Ca1 Cr1 O7 P2 (space group P21/c) by PBEsol+U (remark: without LO-TO splitting) => maximum zone-center phonon frequency (no LO-TO splitting) 1169 cm-1
Cu1 Hf1 Pt1 Si2 (space group I-4m2) by rev-vdW-DF2 (remark: without LO-TO splitting) => maximum zone-center phonon frequency (no LO-TO splitting) 550 cm-1
Cs1 Li2 Sb1 (space group R-3m) by DFT-PBEsol (remark: without LO-TO splitting) => maximum zone-center phonon frequency (no LO-TO splitting) 387 cm-1
ZnTlAsSe (space group R3m) by DFT-PBEsol (remark: without LO-TO splitting) => maximum zone-center phonon frequency (no LO-TO splitting) 219 cm-1
Co1 Cu1 Pt4 Ru2 (space group P4/mmm) by rVV10 (remark: without LO-TO splitting) => maximum zone-center phonon frequency (no LO-TO splitting) 219 cm-1
C4 F6 (space group R-3m), +3% biaxial strain in the (0001) plane, other dimensions held by SevenNet-l3i5+D3(BJ) (machine-learned potential) (remark: without LO-TO splitting) => maximum zone-center phonon frequency (no LO-TO splitting) 2077 cm-1
Al1 Cu1 Ti2 (space group P4/mmm), on the lattice of Ti2AlAg by DFT-HSE06 (remark: without LO-TO splitting) => maximum zone-center phonon frequency (no LO-TO splitting) 327 cm-1
Al1 La1 Pd2 (space group R-3m) by DFT-PBEsol (remark: without LO-TO splitting) => maximum zone-center phonon frequency (no LO-TO splitting) 297 cm-1
Cd2 Hg3 Se8 Zn3 (space group P3m1) by DFT-PBEsol (remark: without LO-TO splitting) => maximum zone-center phonon frequency (no LO-TO splitting) 226 cm-1
At2 Cl2 Cs2 Pb1 (space group I4/mmm), -2% uniaxial strain along [110] by DFT-PBEsol (remark: without LO-TO splitting) => maximum zone-center phonon frequency (no LO-TO splitting) 141 cm-1
Ca1 Mn2 O5 S2 Sr3 (space group I-4m2) by DFT-r2SCAN (remark: without LO-TO splitting) => maximum zone-center phonon frequency (no LO-TO splitting) 630 cm-1
Au3 Bi4 Gd3 (space group I-43d) by r2SCAN+rVV10 (remark: without LO-TO splitting) => maximum zone-center phonon frequency (no LO-TO splitting) 148 cm-1